## tetragonal ordered Hf0.25Zr0.75WN (I4mm, #107)
HSE results
cell volume V (24 atoms): 319.8 Å³